Reported measurements

- Ni (critically evaluated literature value): Sommerfeld coefficient (lab-measured) 7.1 mJ/(mol K²)
- Ti: Sommerfeld coefficient (lab-measured) 3.32 mJ/(mol K²)
- MoC0.5 (α-Mo2C, orthorhombic, carbon ordered): Sommerfeld coefficient (lab-measured) 3.41 mJ/(mol K²)
- Hg (β): Sommerfeld coefficient (lab-measured) 1.37 mJ/(mol K²)
- Zn (hexagonal): Sommerfeld coefficient (lab-measured) 0.65 mJ/(mol K²)
- Ru: Sommerfeld coefficient (lab-measured) 3.1 mJ/(mol K²)
- CaMnBi2 (P4/nmm): Sommerfeld coefficient (lab-measured) 6.8 mJ/(mol K²)
- Pt: Sommerfeld coefficient (lab-measured) 6.6 mJ/(mol K²)
- NbC0.98 (Fm-3m, B1 (NaCl type)): Sommerfeld coefficient (lab-measured) 2.63 mJ/(mol K²)
- UNi2 (P63/mmc, hexagonal Laves): Sommerfeld coefficient (lab-measured) 84.9 mJ/(mol K²)
- Ni5Zr (F-43m, AuBe5 type): Sommerfeld coefficient (lab-measured) 34.5 mJ/(mol K²)
- Cr2AlC (P63/mmc, Cr2AlC type): Sommerfeld coefficient (lab-measured) 15.12 mJ/(mol K²)